Computed values

Sn-site Ti (Ti$_\text{Sn}$) in Zn$_{20}$Sn$_{20}$O$_{60}$ glass was studied in hybrid DFT (HSE06) (remark: this method failed its lab check; a learned potential made the glass), where its site-to-site spread (1σ) of the (+1/0) transition level above the valence band maximum equals 0.22 eV.

Within hybrid DFT (HSE06), Y-site Mo (Mo$_\text{Y}$) in Y$_{40}$O$_{60}$ glass (remark: this method failed its lab check; a learned potential made the glass) is found to have a site-to-site spread (1σ) of the (+3/+2) transition level above the valence band maximum of 0.27 eV, a site-to-site spread (1σ) of the (+2/+1) transition level above the valence band maximum of 0.26 eV, a site-to-site spread (1σ) of the (+1/0) transition level above the valence band maximum of 0.23 eV and a site-to-site spread (1σ) of the (0/-1) transition level above the valence band maximum of 0.34 eV.